DFT results

Q: What does DFT-PBEsol give for fluorite CaF2?
A: The unit cell volume (12 atoms) is 159.8 Å³.

Task: estimate the DFT-PBEsol result for Al4NiGd2Si2 in I4/mmm, tetragonal.
Answer: unit cell volume (18 atoms) 320.5 Å³

Q: What does DFT-PBEsol give for In2B3P2Sb3 in R3m, rhombohedral?
A: The unit cell volume (hexagonal axes) is 618.4 Å³ and the number of formula units Z is 3.

Task: estimate the DFT (r2SCAN) result for CuAgCl6 in P312, trigonal.
Answer: unit cell volume (Z = 1) 170.6 Å³

Q: What does MS2 give for B2 BaTe?
A: The unit cell volume (Z = 1) is 74.94 Å³.

Task: estimate the DFT-PBEsol result for Sr3HfMn2O9 in P4mm.
Answer: unit cell volume (15 atoms) 178.5 Å³ and volume per atom 11.90 Å³

Task: estimate the DFT-PBEsol result for MoW in Cmme, orthorhombic.
Answer: unit cell volume 124.1 Å³, number of formula units Z 4 and volume per atom 15.52 Å³

Task: estimate the DFT (r2SCAN) result for EuNiSi2 in Cmcm.
Answer: unit cell volume 274.7 Å³ and number of atoms in the cell 16